Calculations on cobalt(0001) on top of hafnium oxide (001) (tetragonal zirconia type) with r²SCAN+rVV10 yield a separation between the metal and substrate slabs of 1.60 Å.

With DFT-r2SCAN, we obtain for BaMgNiGa2 in P4/mmm an occupation n_5p per Ba atom of 5.9, a mean energy of the filled barium 5p states measured from the Fermi level of -13.74 eV, an occupation n_3d per Ni atom of 8.9, a mean energy of the filled nickel 3d states measured from the Fermi level of -2.55 eV, an occupation n_4s per Ga atom of 1.5 and a mean energy of the filled gallium 4s states measured from the Fermi level of -6.25 eV.

With DFT-r2SCAN, we obtain for LaYS2 in R3m an unscreened plasma energy of the conduction electrons of 2.25 eV, a lowest unscreened intraband plasma energy over electric-field directions of 1.72 eV, a lowest-energy plasmon of 14.54 eV, an onset of interband transitions of 0.35 eV, a Q_LSP (−ε′/ε″) at 633 nm of 1.0 and a solar absorptivity of the opaque material of 47 %.

Calculations on Co4In3Ge in Pmmm with DFT-r2SCAN yield a net magnetic moment μ of 0.37 μ_B/atom.

With DFT-r2SCAN, we obtain for Sc3RuZn2 in P4/mmm an imaginary dielectric function ε2 (interband only) at 0.5 eV of 8.7, an imaginary dielectric function ε2 (interband only) at 0.75 eV of 5.1, an imaginary dielectric function ε2 (interband only) at 1 eV of 7.5, an imaginary dielectric function ε2 (interband only) at 1.25 eV of 15, an imaginary dielectric function ε2 (interband only) at 1.5 eV of 14 and an imaginary dielectric function ε2 (interband only) at 2 eV of 17.

With DFT-r2SCAN, we obtain for Am(OH)3 in P63/m a minimum O–H interatomic distance of 0.96 Å and a minimum Am–O interatomic distance of 2.50 Å.

Calculations on NdAuIn in P-62m with DFT-r2SCAN yield a high-energy cut-off of the phonon spectrum of 20 meV.

With r²SCAN+SOC, we obtain for (C2H6OS)(CH2Cl2) in P-1 a SOC-induced valence-band spin splitting of 0.00 meV, a valence-band spin-splitting strength αv of 0.00 eV Å, a conduction band spin-splitting energy of 0.00 meV and a linear spin-splitting coefficient of the conduction band of 0.00 eV Å.

Calculations on TiNi4Au in F-43m with r²SCAN+rVV10 yield an average DOS within approximately ±0.2 eV of the Fermi level of 0.603 states/eV per atom.

With DFT-r2SCAN, we obtain for Y11In6Si4 in I4/mmm a volume per atom of 25.5 Å³ per atom.

Calculations on the titanium trisulfide (001)/tungsten disulfide (0001) heterojunction with r²SCAN+rVV10 with HSE06 band edges yield a VBO (TiS3 − WS2) of -0.37 eV and a CBO (TiS3 − WS2) of -0.79 eV.

Calculations on LaIrGeSi2 in I4mm with DFT-r2SCAN yield an occupation n_5d per La atom of 2.2, a mean energy of the filled lanthanum 5d states measured from the Fermi level of -3.37 eV, an occupation n_4f per La atom of 0.2, a mean energy of the filled lanthanum 4f states measured from the Fermi level of -1.94 eV, an occupation n_5d per Ir atom of 8.1 and a mean energy of the filled iridium 5d states measured from the Fermi level of -3.74 eV.